Simulation summary

r²SCAN+rVV10 predicts that W3MoSe2S6 (space group P3m1) has a hole mass (in the ab plane) of 0.63 m_e and a hole mass (along c) of 2.7 m_e.
r²SCAN gives PuSrLiO₅ (space group C2/c) a hole mass (at 15° from a) of 1.9 m_e, a hole mass (along b) of 2.8 m_e and a hole mass (at 15° from the normal to the ab plane) of 11 m_e.
r²SCAN+rVV10 gives C₆H₁₀N₁₈O₄ (space group P2₁/c) a hole mass (along b) of 2.1 m_e and a hole mass (at 25° from [10−1]) of 16 m_e.
r²SCAN+rVV10 gives AlHg₂TlBr₄ (space group P1) a hole mass (at 4° from the normal to the bc plane) of 0.47 m_e, a hole mass (at 7° from [011]) of 2.6 m_e and a hole mass (at 10° from [01−1]) of 4.3 m_e.
r²SCAN+rVV10 gives BiPoBr (space group P3m1) a hole mass (in the ab plane) of 0.58 m_e and a hole mass (along c) of 0.42 m_e.
r²SCAN+rVV10 gives GaScI₄ (space group C2/m) a hole mass (at 7° from c) of 0.26 m_e, a hole mass (along b) of 0.51 m_e and a hole mass (at 7° from the normal to the bc plane) of 1.2 m_e.
r²SCAN gives RbCu(SO4)2 (space group P-1) a hole mass (at 4° from b) of 3.5 m_e and a hole mass (at 5° from the normal to the bc plane) of 10 m_e.
r²SCAN predicts that Y₂O₆S (space group C2/c) has a hole mass (along b) of 1.5 m_e and a hole mass (along c) of 2.1 m_e.